Q: What does r2SCAN meta-GGA give for Pd3GdAs2 (space group C2/m, no. 12) (remark: metallic, and in good metals electrons carry most of the heat)?
A: The bulk/shear modulus ratio is 3.39, the vl is 4.33 km s⁻¹, the transverse sound velocity is 1.99 km s⁻¹, the average sound velocity is 2.25 km s⁻¹, the ΘD is 256 K and the lower limit of lattice thermal conductivity is 0.68 W m-1 K-1.

Q: What does r2SCAN meta-GGA give for AuCu2La3 (space group P-3m1, no. 164) (remark: metallic, and in good metals electrons carry most of the heat)?
A: The bulk/shear modulus ratio is 3.02, the vl is 3.29 km s⁻¹, the transverse sound velocity is 1.58 km s⁻¹, the average sound velocity is 1.77 km s⁻¹, the ΘD is 180 K and the lower limit of lattice thermal conductivity is 0.42 W m-1 K-1.